Computed values

GaPrPt (Pnma, no. 62) by r2SCAN -> unit-cell volume 253.2 Å³, number of atoms in the cell 12
BaGeSn (Pnma, no. 62) by r2SCAN -> unit-cell volume (Z = 8) 812.2 Å³
AuSc (Pm-3m, no. 221) by optB88-vdW -> unit-cell volume 39.00 Å³, number of atoms in the cell 2, volume per atom 19.50 Å³
K2TiPoO6 (Fm-3m) by PBEsol -> unit-cell volume (Z = 4) 513.7 Å³
GaSeZr (P4/nmm, no. 129) by r2SCAN -> unit-cell volume 116.4 Å³, number of formula units Z 2, volume per atom 19.39 Å³
AgCa2O6Ta (P21/m, no. 11) by r2SCAN -> unit-cell volume (20 atoms) 257.6 Å³
O6ReW (P4/mmm, no. 123) by PBEsol -> unit-cell volume 107.9 Å³, number of formula units Z 1
Heusler AlHfNi2 (Fm-3m, no. 225) by r2SCAN0 -> unit-cell volume (16 atoms) 218.4 Å³
Al6TaTi (P4/mmm, no. 123) by r2SCAN -> unit-cell volume (Z = 1) 125.2 Å³, volume per atom 15.65 Å³
OSc3Zr (Pm-3m, no. 221) by OFR2 -> unit-cell volume 90.89 Å³, number of atoms in the cell 5, volume per atom 18.18 Å³
Janus SSeSn by PBE+D3(BJ) -> unit-cell volume (Z = 1) 72.10 Å³
Ge3Te (P4/mmm, no. 123) by r2SCAN -> unit-cell volume 91.18 Å³, number of atoms in the cell 4
Co3Ge2 (R-3m, no. 166) by MACE-MPA-0 (machine-learned potential) -> unit-cell volume (hexagonal axes) 390.4 Å³, number of atoms in the cell 30, volume per atom 13.01 Å³
post-perovskite CaO3Sn by r2SCAN -> unit-cell volume 243.6 Å³, number of atoms in the cell 20, volume per atom 12.18 Å³
B2 AgLi by PBEsol -> unit-cell volume (Z = 1) 30.06 Å³, volume per atom 15.03 Å³
BCF4NO3 (P21/m, no. 11) by r2SCAN+rVV10 -> unit-cell volume (Z = 2) 237.6 Å³
phoenicochroite (CrO5Pb2) by r2SCAN -> unit-cell volume (32 atoms) 519.7 Å³
Ge4TaW (P4/mmm, no. 123) by PBE -> unit-cell volume 95.33 Å³, number of atoms in the cell 6, volume per atom 15.89 Å³
GeInLa2 (Amm2, no. 38) by r2SCAN -> unit-cell volume (Z = 2) 240.1 Å³, volume per atom 30.01 Å³
NaGe3 (Pm-3m) by r2SCAN -> unit-cell volume 76.44 Å³, number of atoms in the cell 4, volume per atom 19.11 Å³
Ag5SeTe2 (C2/c, no. 15) by PBEsol -> unit-cell volume (32 atoms) 788.7 Å³
La3Rh4Si4 (Immm) by r2SCAN -> unit-cell volume (22 atoms) 430.8 Å³
BaGaK (Cmcm, no. 63) by r2SCAN -> unit-cell volume (Z = 4) 607.9 Å³
AgRh5Zn6 (Immm, no. 71) by r2SCAN -> unit-cell volume (24 atoms) 325.7 Å³, volume per atom 13.57 Å³